DFT results

| crystal | symmetry | theory | result |
|---|---|---|---|
| Y5AgZn2 | I4/mcm, #140 | r2SCAN meta-GGA | plasma frequency 2.03 eV; square root of the mean-square Fermi velocity 2.14 ×10⁵ m/s; product of resistivity and mean free path 28.2 ×10⁻¹⁶ Ω m²; minimum plasma energy ħω_p 1.94 eV; plasma frequency along the direction where it is highest 2.07 eV; ρλ along the most favorable axis 27.9 ×10⁻¹⁶ Ω m² |
| In5Ga2Sn4 | C2/m, #12 | r2SCAN meta-GGA | plasma frequency 6.68 eV; square root of the mean-square Fermi velocity 10.2 ×10⁵ m/s; product of resistivity and mean free path 12.3 ×10⁻¹⁶ Ω m²; minimum plasma energy ħω_p 6.49 eV; plasma frequency along the direction where it is highest 6.95 eV; ρλ along the most favorable axis 11.5 ×10⁻¹⁶ Ω m² |
| TaWMo | I4mm | r2SCAN meta-GGA | plasma frequency 6.62 eV; square root of the mean-square Fermi velocity 8.82 ×10⁵ m/s; product of resistivity and mean free path 10.3 ×10⁻¹⁶ Ω m²; minimum plasma energy ħω_p 6.01 eV; plasma frequency along the direction where it is highest 6.90 eV; ρλ along the most favorable axis 9.44 ×10⁻¹⁶ Ω m² |
| MgGa12Al7 | R-3, #148 | r2SCAN meta-GGA | plasma frequency 6.17 eV; square root of the mean-square Fermi velocity 8.62 ×10⁵ m/s; product of resistivity and mean free path 11.7 ×10⁻¹⁶ Ω m²; minimum plasma energy ħω_p 6.06 eV; plasma frequency along the direction where it is highest 6.23 eV; ρλ along the most favorable axis 11.5 ×10⁻¹⁶ Ω m² |
| W8Fe | I4/mmm, #139 | r2SCAN meta-GGA | plasma frequency 3.58 eV; square root of the mean-square Fermi velocity 5.00 ×10⁵ m/s; product of resistivity and mean free path 20.8 ×10⁻¹⁶ Ω m²; minimum plasma energy ħω_p 3.52 eV; plasma frequency along the direction where it is highest 3.69 eV; ρλ along the most favorable axis 19.1 ×10⁻¹⁶ Ω m² |
| Y3NiPt2Pb3 | P-62m, #189 | r2SCAN meta-GGA | plasma frequency 3.36 eV; square root of the mean-square Fermi velocity 4.76 ×10⁵ m/s; product of resistivity and mean free path 22.0 ×10⁻¹⁶ Ω m²; minimum plasma energy ħω_p 2.23 eV; plasma frequency along the direction where it is highest 4.90 eV; ρλ along the most favorable axis 11.0 ×10⁻¹⁶ Ω m² |
| Ir2Ge5 | C2/c, #15 | r2SCAN meta-GGA | plasma frequency 3.83 eV; square root of the mean-square Fermi velocity 5.44 ×10⁵ m/s; product of resistivity and mean free path 20.6 ×10⁻¹⁶ Ω m²; minimum plasma energy ħω_p 2.90 eV; plasma frequency along the direction where it is highest 4.49 eV; ρλ along the most favorable axis 15.9 ×10⁻¹⁶ Ω m² |
| Sc8Ga2Bi | C2/m | r2SCAN meta-GGA | plasma frequency 1.14 eV; square root of the mean-square Fermi velocity 1.20 ×10⁵ m/s; product of resistivity and mean free path 49.5 ×10⁻¹⁶ Ω m²; minimum plasma energy ħω_p 0.93 eV; plasma frequency along the direction where it is highest 1.25 eV; ρλ along the most favorable axis 42.2 ×10⁻¹⁶ Ω m² |
| Co2FeRhSe6 | R3, #146 | r2SCAN meta-GGA | plasma frequency 1.46 eV; square root of the mean-square Fermi velocity 2.46 ×10⁵ m/s; product of resistivity and mean free path 59.1 ×10⁻¹⁶ Ω m²; minimum plasma energy ħω_p 1.40 eV; plasma frequency along the direction where it is highest 1.57 eV; ρλ along the most favorable axis 56.8 ×10⁻¹⁶ Ω m² |
| Rh3SnTe5 | P2/m | r2SCAN meta-GGA | plasma frequency 2.26 eV; square root of the mean-square Fermi velocity 3.59 ×10⁵ m/s; product of resistivity and mean free path 36.8 ×10⁻¹⁶ Ω m²; minimum plasma energy ħω_p 1.31 eV; plasma frequency along the direction where it is highest 2.87 eV; ρλ along the most favorable axis 24.6 ×10⁻¹⁶ Ω m² |
| Ca3Au4P2 | C2/m, #12 | r2SCAN meta-GGA | plasma frequency 3.90 eV; square root of the mean-square Fermi velocity 8.75 ×10⁵ m/s; product of resistivity and mean free path 28.9 ×10⁻¹⁶ Ω m²; minimum plasma energy ħω_p 0.82 eV; plasma frequency along the direction where it is highest 5.06 eV; ρλ along the most favorable axis 17.2 ×10⁻¹⁶ Ω m² |
| CaNiSn | Pnma | r2SCAN meta-GGA | plasma frequency 3.69 eV; square root of the mean-square Fermi velocity 4.47 ×10⁵ m/s; product of resistivity and mean free path 17.4 ×10⁻¹⁶ Ω m²; minimum plasma energy ħω_p 3.13 eV; plasma frequency along the direction where it is highest 4.17 eV; ρλ along the most favorable axis 14.3 ×10⁻¹⁶ Ω m² |
| La4Ni | I4/m, #87 | r2SCAN meta-GGA | plasma frequency 2.70 eV; square root of the mean-square Fermi velocity 3.04 ×10⁵ m/s; product of resistivity and mean free path 22.0 ×10⁻¹⁶ Ω m²; minimum plasma energy ħω_p 2.68 eV; plasma frequency along the direction where it is highest 2.75 eV; ρλ along the most favorable axis 20.1 ×10⁻¹⁶ Ω m² |
| Ni7Rh2Pd | P-1, #2 | r2SCAN meta-GGA | plasma frequency 4.68 eV; square root of the mean-square Fermi velocity 3.18 ×10⁵ m/s; product of resistivity and mean free path 8.76 ×10⁻¹⁶ Ω m²; minimum plasma energy ħω_p 4.61 eV; plasma frequency along the direction where it is highest 4.80 eV; ρλ along the most favorable axis 7.91 ×10⁻¹⁶ Ω m² |
| V2PdN | R3m, #160 | r2SCAN meta-GGA | plasma frequency 3.83 eV; square root of the mean-square Fermi velocity 3.38 ×10⁵ m/s; product of resistivity and mean free path 11.8 ×10⁻¹⁶ Ω m²; minimum plasma energy ħω_p 3.02 eV; plasma frequency along the direction where it is highest 4.17 eV; ρλ along the most favorable axis 10.1 ×10⁻¹⁶ Ω m² |
| Fe12CoGe3 | Pm-3m | r2SCAN meta-GGA | plasma frequency 4.84 eV; square root of the mean-square Fermi velocity 4.03 ×10⁵ m/s; product of resistivity and mean free path 11.5 ×10⁻¹⁶ Ω m²; degree of transport spin polarisation 78 % |